Compound & Symmetry & Theory & Result \\
\hline
cubic TiNbCo4 & F-43m & PBEsol & unit cell volume (Z = 4) 286.9 Å³ \\
NpAsP & P4/nmm & r²SCAN & unit cell volume (6 atoms) 124.1 Å³; volume per atom 20.68 Å³ \\
Al4TaC5 & I4/m & r2SCAN+SOC & conventional cell volume (20 atoms) 199.7 Å³ \\
tetragonal Ca3CrReSe7 & I4mm & PET-OMat-S (machine-learned potential) & unit cell volume (Z = 2) 611.5 Å³ \\